First-principles data

Task: estimate the DFT (r2SCAN) result for Y<sub>2</sub>ON (space group C2/c).
Answer: electrons per atom (filled shells, Y 4d) 1.6, band centre from the Fermi level (filled shells, Y 4d) -4.04 eV, electrons per atom (filled shells, O 2p) 4.9, band centre from the Fermi level (filled shells, O 2p) -6.38 eV, electrons per atom (filled shells, N 2p) 4.1 and band centre from the Fermi level (filled shells, N 2p) -4.20 eV

Task: estimate the PET-OMat-S (machine-learned potential) result for Cd<sub>2</sub>Be<sub>2</sub>S<sub>3</sub>Se (space group Pmm2).
Answer: lowest optical phonon at the zone centre (negative if imaginary) 49.31 cm⁻¹

Task: estimate the DFT (r2SCAN) result for Sr<sub>4</sub>Ni (space group Pm-3m).
Answer: states at the Fermi level 0.69 per eV per atom

Q: What does r2SCAN+U give for Li2MnCl5 (space group Cm)?
A: The electron effective mass is 1.60 m_e.

Task: estimate the rev-vdW-DF2 result for ZnBi<sub>2</sub>Se<sub>4</sub> (space group R3m).
Answer: formation energy -0.3 eV/atom

Task: estimate the DFT (r2SCAN) result for ScPdZn<sub>4</sub> (space group F-43m).
Answer: density of states within about 0.4 eV of the Fermi level 0.620 states/eV per atom

Task: estimate the DFT (r2SCAN) result for Ti5V8 (space group R-3m).
Answer: volume 15 Å³/atom

Q: What does DFT (LDA) give for NaLiSn<sub>2</sub>Br<sub>6</sub> (space group R3)?
A: The electron effective mass is 0.87 m_e.

Q: What does DFT (PBEsol) give for TiZnAu (space group I4mm)?
A: The density is 10.97 g/cm³, the mean distance to the nearest neighbour is 2.718 Å, the lattice constant a is 2.979 Å, the lattice constant c is 10.58 Å and the mean distance from the Zn site to its 10 nearest neighbours is 2.774 Å.

Task: estimate the r2SCAN+rVV10 result for amorphous Al67La22Hf11 oxide (remark: a learned potential made the glass).
Answer: density 4.926 g/cm³, Young's modulus 133.924 GPa, mean coordination of the cations 5.381, mean bond length 2.066 Å and formation energy -3.433 eV/atom

Task: estimate the LAK result for HfZrSiP (space group R3m) (with the lattice vectors of HfZrAsP).
Answer: calculated band gap 0.0 eV

Q: What does DFT (r2SCAN) give for La<sub>2</sub>IrZn (space group Amm2)?
A: The plasma frequency is 3.59 eV, the rms Fermi velocity is 4.32 ×10⁵ m/s, the resistivity times mean free path is 17.4 ×10⁻¹⁶ Ω m², the lowest plasma frequency is 3.14 eV, the highest plasma frequency is 3.84 eV and the resistivity times mean free path along best axis is 15.5 ×10⁻¹⁶ Ω m².

Q: What does r2SCAN with HSE06 band edges give for the SrGe–ZnO(10-10) interface (remark: this method failed its lab check)?
A: The electron barrier is -0.46 eV and the hole barrier is 2.96 eV.

Q: What does r2SCAN+rVV10 give for 121Sb Mössbauer spectroscopy of BaIrAuSb<sub>2</sub> (space group P4/nmm)?
A: The mean isomer shift against InSb is 0.96 mm/s.

Task: estimate the DFT (r2SCAN) result for PtInF<sub>6</sub> (space group P-1).
Answer: mean spins with what they induce (Pt) 1 μB

Task: estimate the DFT (r2SCAN) result for Li<sub>2</sub>MgTl (space group Fm-3m).
Answer: mean Bader basin volume (Li) 3.8 Å³, mean Bader basin volume (Mg) 14.5 Å³ and mean Bader basin volume (Tl) 53.3 Å³